Computed values

Q: What does r²SCAN give for LaAuO2 (space group R-3m)?
A: The volume of the unit cell (hexagonal axes, Z = 3) is 232.8 Å³.

Task: estimate the r²SCAN result for Sr2MnOS3 (space group P-1).
Answer: unit cell volume (56 atoms) 1277 Å³

Task: estimate the GFN1-xTB (tight binding) result for Ti7C2N5 (space group C2/m).
Answer: unit cell volume (Z = 2) 262.8 Å³

Q: What does GGA-PBEsol give for LaAu (space group Pnma)?
A: The unit-cell volume (Z = 4) is 211.6 Å³ and the volume per atom is 26.45 Å³.